Simulation summary

Compound & Space group & Theory & Result \\
\hline
α-TiAu & - & DFT-HSE06 & cell volume (4 atoms) 66.84 Å³; volume per atom 16.71 Å³ \\
InGa$_2$AlAs$_4$ & I-42m & BEEF-vdW & unit cell volume 406.6 Å³; number of atoms in the cell 16; volume per atom 25.41 Å³ \\
rock-salt SnS & Fm-3m & DFT (LDA) & cell volume V (Z = 4) 183.3 Å³; volume per atom 22.91 Å³ \\
La$_2$MgIn$_8$ & P4/mmm & DFT-r2SCAN & unit cell volume (11 atoms) 296.1 Å³; volume per atom 26.92 Å³ \\
Nb$_3$Fe & P4/mmm & DFT-r2SCAN & volume of the conventional unit cell (4 atoms) 65.41 Å³ \\
Cd3Pd & I4/mmm & DFT-r2SCAN & volume of the unit cell 148.3 Å³; number of formula units Z 2 \\
Ca4Fe & Pm-3m & DFT-HSE06 & volume of the unit cell (5 atoms) 189.8 Å³ \\
BaYAgS3 & Cmcm & DFT (LDA) & conventional cell volume 544.1 Å³; number of formula units Z 4; volume per atom 22.67 Å³ \\
LaIr$_2$Zn$_2$B & P4/mmm & HSE12s & conventional cell volume 98.75 Å³; number of formula units Z 1; volume per atom 16.46 Å³ \\
Mg$_2$MnCl$_6$ & C2/m & r²SCAN+rVV10 & conventional cell volume 400.2 Å³; number of atoms in the cell 18 \\
Sc$_4$RhGa$_3$ & Pmm2 & DFT-r2SCAN & unit cell volume (Z = 1) 152.1 Å³ \\
MgTaRh$_2$ & I4/mmm & DFT-PBEsol & cell volume 120.1 Å³; number of atoms in the cell 8 \\